{"compound": "Al3 Cu2 Hf1 Ir1 Zr2", "space_group": "#38", "method": "DFT-r2SCAN", "unit cell volume (Z = 2) [Å³]": 301.0}
{"compound": "Cd1 Hg1 Mg2 Te4", "space_group": "#82", "method": "DFT-PBEsol", "unit cell volume (16 atoms) [Å³]": 542.1}